First-principles data

Al4 O4 Se1 Te1 in Cmmm
functional: DFT-r2SCAN
cell volume (Z = 2): 260.0 Å³

Al3 Os5 in P4/mmm
functional: DFT-r2SCAN
cell volume: 108.8 Å³
number of atoms in the cell: 8

B1 In1 N1 P1 in P3m1
functional: PET-OMAD-S (machine-learned potential)
cell volume (Z = 1): 54.99 Å³
volume per atom: 13.75 Å³

Al8 Co3 Cu4 Rh1 in Imm2
functional: PET-OMat-S (machine-learned potential)
cell volume: 409.2 Å³
number of formula units Z: 2
volume per atom: 12.79 Å³

Zr8Fe3Ni in P422
functional: DFT-HSE06
cell volume: 223.1 Å³
number of atoms in the cell: 12

Bi1 Te1 Th1 in P4/nmm
functional: r2SCAN+rVV10
cell volume (Z = 2): 186.5 Å³

Ag2 Ge1 Hg1 Te4 in I-42m
functional: DFT-HSE06
cell volume: 517.1 Å³
number of atoms in the cell: 16
volume per atom: 32.32 Å³

Au1 Cu1 Sc2 in Fm-3m
functional: DFT-r2SCAN
cell volume (Z = 4): 291.8 Å³

As4 Be1 Hg1 Sn2 in I-4
functional: DFT-PBEsol
cell volume: 397.4 Å³
number of atoms in the cell: 16
volume per atom: 24.84 Å³

B2 Ni4 Zr1 in P4_2/mnm
functional: DFT-r2SCAN
cell volume: 144.9 Å³
number of formula units Z: 2
volume per atom: 10.35 Å³

YBiSb4O8BrCl in I4mm
functional: TPSS
cell volume: 520.4 Å³
number of formula units Z: 2
volume per atom: 16.26 Å³

B4 Fe5 Mn2 Pt1 in Pm
functional: PET-OMat-S (machine-learned potential)
cell volume (Z = 1): 115.0 Å³
volume per atom: 9.586 Å³

B3 Ti1 in R-3m
functional: SevenNet-l3i5 (machine-learned potential)
cell volume (hexagonal axes, 24 atoms): 203.6 Å³
volume per atom: 8.484 Å³

Cs1 H2 Li1 in R3m
functional: DFT-r2SCAN
cell volume (hexagonal axes): 229.6 Å³
number of formula units Z: 3
volume per atom: 19.14 Å³

Ca10 O24 P6 Te1 in P-3
functional: DFT-r2SCAN
cell volume: 544.1 Å³
number of atoms in the cell: 41

I1 K1 O3 in P2_1/m
functional: DFT-r2SCAN
cell volume (10 atoms): 192.9 Å³

zinc-blende InSb in F-43m
functional: PET-OMat-S (machine-learned potential)
cell volume: 291.9 Å³
number of atoms in the cell: 8

Ba1 O5 Sm2 Zn1 in Pnma
functional: PBE0
cell volume: 524.9 Å³
number of atoms in the cell: 36
volume per atom: 14.58 Å³

hexagonal GdInO3
functional: DFT-HSE06
cell volume (30 atoms): 431.4 Å³

La1 S1 in Immm
functional: DFT-PBE
cell volume: 102.4 Å³
number of formula units Z: 2

Cs2MgHg2Te4 in C2/c
functional: r2SCAN+rVV10
cell volume (36 atoms): 1361 Å³

Sr3ZrRuO7 in I4mm
functional: r2SCAN+D3(BJ)
cell volume (Z = 2): 334.5 Å³

Fe1 O6 Ru1 Sr2 in Fm-3m
functional: DFT-PBEsol
remark: doubtful
cell volume (Z = 4): 462.4 Å³

Cl5 Cs1 Sn2 in Ima2
functional: r2SCAN+rVV10
cell volume: 966.1 Å³
number of atoms in the cell: 32
volume per atom: 30.19 Å³

B1 PbS
functional: DFT-PBEsol
cell volume: 205.7 Å³
number of formula units Z: 4

Ag1 F12 Ta2 in P-1
functional: r2SCAN+D4
cell volume: 216.4 Å³
number of atoms in the cell: 15

Ti5As2 in Cmmm
functional: r2SCAN+rVV10
cell volume: 450.0 Å³
number of formula units Z: 4

B1 N1 in P6_3/mmc
functional: rVV10
cell volume (4 atoms): 36.67 Å³

Cu4 Ni1 Pd1 Zn6 in I4/mmm
functional: r2SCAN+rVV10
cell volume (Z = 2): 298.3 Å³

NbO2 in I41/a
functional: DFT-r2SCAN
cell volume: 562.1 Å³
number of atoms in the cell: 48

Cs2 H5 In1 in P4/mmm
functional: r2SCAN+rVV10
cell volume: 172.2 Å³
number of formula units Z: 1

lakargiite (CaZrO3)
functional: SevenNet-l3i5+D3(BJ) (machine-learned potential)
cell volume (20 atoms): 261.1 Å³